SevenNet-l3i5 (machine-learned potential) run on tetragonal N2 O1 Zr2 in I4/mmm finished: cell volume V (10 atoms) = 183.1 Å³, volume per atom = 18.31 Å³
DFT (r2SCAN) run on trigonal Fe2 S3 Y1 in P-3m1 (remark: not the ground state) finished: volume of the conventional unit cell (Z = 1) = 111.2 Å³, volume per atom = 18.54 Å³
PET-MAD-S 1.6 (machine-learned potential) run on monoclinic Ge2 O6 Sn1 in C2/c finished: conventional cell volume = 476.0 Å³, number of formula units Z = 4, volume per atom = 13.22 Å³
PET-OMAD-S (machine-learned potential) run on monoclinic Ag4 Pt7 in C2/m finished: volume of the unit cell (Z = 2) = 340.3 Å³
DFT (PBEsol) run on Y2LuB6 in R-3m finished: volume of the conventional unit cell (hexagonal axes, 27 atoms) = 311.4 Å³
DFT (PBEsol) run on monoclinic Co1 O8 Ti4 in C2/m finished: cell volume (Z = 2) = 277.9 Å³
DFT (r2SCAN) run on monoclinic Pb1 Si5 Sn2 in Cm finished: unit cell volume (16 atoms) = 411.1 Å³
DFT (r2SCAN) run on Fe2GaAl in P4/mmm finished: volume of the unit cell = 51.24 Å³, number of atoms in the cell = 4
DFT (r2SCAN) run on tetragonal Co4 Ge6 Ta1 in I-42m finished: unit cell volume (Z = 2) = 317.6 Å³, volume per atom = 14.44 Å³
hybrid DFT (HSE06) run on trigonal Mn4 Nb1 W1 in P-3m1 finished: cell volume V = 147.6 Å³, number of formula units Z = 2
DFT (PBEsol) run on rhombohedral C1 In2 Te1 in R3m finished: cell volume V (hexagonal axes, Z = 3) = 292.6 Å³
HSE12s run on tetragonal As1 Ga5 N4 in I-4m2 finished: unit cell volume (20 atoms) = 261.8 Å³
PET-OMat-S (machine-learned potential) run on rhombohedral Cd1 S1 Se3 Sn3 in R3m finished: unit-cell volume (hexagonal axes) = 631.7 Å³, number of formula units Z = 3, volume per atom = 26.32 Å³
DFT (PBE) run on rhombohedral Co1 Ge2 Ni1 Si2 in R-3m finished: unit cell volume (hexagonal axes) = 257.6 Å³, number of atoms in the cell = 18
DFT (PBEsol) run on thenardite-type silver(I) sulfate finished: conventional cell volume (Z = 8) = 759.4 Å³, volume per atom = 13.56 Å³
DFT (r2SCAN) run on ilmenite CdSnO3 in R-3 finished: volume of the unit cell (hexagonal axes) = 393.3 Å³, number of formula units Z = 6, volume per atom = 13.11 Å³